| Compound | Symmetry | Case | Method | Remark | Result |
|---|---|---|---|---|---|
| CeCo4B4-type HoRh₄B₄ | - | - | r²SCAN | - | Bader volume averaged over Ho sites 14.0 Å³; Bader volume averaged over Rh sites 14.7 Å³; Bader volume averaged over B sites 7.8 Å³ |
| film of fcc Cu(100) on ε-ZnO₂H₂(101) | - | - | r2SCAN+rVV10 with HSE06 band edges | this method failed a lab check: a barrier's change between two metals on one substrate | Schottky barrier height for electrons 1.50 eV; Schottky barrier height for holes 3.42 eV |
| La₅Sn₄ | Pnma | - | r²SCAN | - | D(E_F) with spin-orbit interaction 0.33 per eV per atom |
| PuAu5 | P6/mmm | - | LDA | - | ΔE_f -0.21 eV/atom |
| Ti₂RhIr | Cmcm | - | r²SCAN | - | electronic DOS at the Fermi energy 0.42 per eV per atom |
| F-43m SiGe(110) on Fm-3m PbTe(110) | - | - | r2SCAN+rVV10 with HSE06 band edges | - | VBM of SiGe relative to PbTe 0.209 eV; CBM of SiGe relative to PbTe 0.831 eV |
| LiAlB14 | Imma | at 600 K | r²SCAN | - | third- to second-order force ratio F_3/F_2 in percent at classical thermal displacements 17 |
| BaLaTaVO6 | P1 | double counting: following, kelvin: 600 | r2SCAN+DMFT at 600 K, paramagnetic | - | charge gap of the paramagnetic DMFT solution 2.5 eV; maximum persistent local magnetic moment along one axis in the paramagnetic state (DMFT) 2.88 Bohr magnetons; largest unscreened (instantaneous) local moment along one axis within DMFT 2.97 Bohr magnetons |